First-principles data

Formula  Space group  Functional  Mean Bader charge (Mn) [e]  Mean Bader charge (Au) [e]
MnAu4 intermetallic  No. 87  r²SCAN  1.09  -0.27